NaBe3NiF9 (space group P-6c2) / PBE+U / unit cell volume: 346.1 Å³ / number of formula units Z: 2
NaPd<sub>3</sub>Si<sub>2</sub> (sodium palladium silicide) (space group Imm2) / r²SCAN / unit cell volume: 391.7 Å³ / number of formula units Z: 4
ZnThF<sub>6</sub> (zinc thorium fluoride) (space group R-3m) / r²SCAN / unit cell volume (hexagonal axes, 24 atoms): 283.0 Å³
Ba<sub>3</sub>Fe<sub>2</sub>O<sub>5</sub>Br<sub>2</sub> (space group I2<sub>1</sub>3) / r2SCAN+U+rVV10 / unit cell volume (Z = 4): 1018 Å³
B2 LaIn / GGA-PBEsol / unit cell volume: 59.09 Å³ / number of atoms in the cell: 2 / volume per atom: 29.54 Å³
CeCo2Ga2 (space group I4/mmm) / GGA-PBEsol / unit cell volume (Z = 2): 158.5 Å³ / volume per atom: 15.85 Å³
ScReOs (space group Cmcm) / r²SCAN / unit cell volume: 403.2 Å³ / number of atoms in the cell: 24 / volume per atom: 16.80 Å³
kappa-Co<sub>3</sub>AlC (space group Pm-3m) / r²SCAN / unit cell volume: 51.40 Å³ / number of atoms in the cell: 5